Calculated properties

1L MoSe<sub>2</sub>/PtTe<sub>2</sub> was studied in r²SCAN+rVV10 with HSE06 band edges (remark: this method failed a lab check: a barrier's change between two contacts, against spectra), where its electron barrier equals 0.628 eV and its hole barrier equals 1.18 eV.
Within B1WC, B<sub>4</sub>NP<sub>3</sub> (space group P3m1) is found to have a theoretical band gap of 1.5 eV.
Within r²SCAN+rVV10, a film of ilmenite-type CaSnO<sub>3</sub>(01-12) on cubic Si(110) is found to have a work of separation of 1.85 J/m², a shortest distance across of 1.62 Å and an interface dipole of -2.12 eV.
Within DFT-PBEsol, W<sub>4</sub>RhAl<sub>5</sub> (space group P4/m) (in the Ru<sub>4</sub>RhAl<sub>5</sub> lattice) is found to have a density of states within about 0.2 eV of the Fermi level of 0.573 states/eV per atom.